Sc4Bi2N (No. 139); r²SCAN; 3d orbital population per Sc atom (occupied states): 1.8; occupied Sc 3d band center relative to the Fermi level: -2.46 eV; 6s orbital population per Bi atom (occupied states): 1.7; occupied Bi 6s band center relative to the Fermi level: -11.90 eV; 6p orbital population per Bi atom (occupied states): 4.0; occupied Bi 6p band center relative to the Fermi level: -3.44 eV
hexagonal ScTe(10-10) deposited on tetragonal TlSe(100); r2SCAN+rVV10; shortest nearest-neighbour distance across the interface: 2.49 Å; interfacial dipole: -1.66 eV